[r²SCAN with HSE06 band edges] Ti3O3N2 in Cm, S on N's site, site 2a at 0.82 0 0.06, in equilibrium with the phases into which the crystal would decompose (remark: further charges may be stable): defect formation energy of the 0 charge state for E_F at the valence band edge = 2.15 eV
[r²SCAN] In2TiO5 (indium titanate) in Cmcm: elastic constant C11 = 254 GPa, elastic constant C12 = 155 GPa, elastic constant C13 = 122 GPa, elastic constant C22 = 278 GPa, elastic constant C23 = 97.9 GPa, elastic constant C33 = 254 GPa
[r²SCAN+U shifted to the HSE06 gap] BaMn(BO3)2 in R-3: threshold energy for direct absorption of 1 per micrometer = 3.54 eV, theoretical absorption onset relative to the band gap = 0.12 eV, threshold energy for direct absorption of 10 per micrometer = 3.58 eV, absorption coefficient at 589 nm from direct transitions = 0.00 per μm, maximum theoretical PV efficiency for a 0.5-micrometer-thick absorber (direct absorption only) = 1.1 %
[HSE] Hf2Nb2Zn(110) in I4/mmm, 7.0 Å thick film: E_vac − E_F = 4.40 eV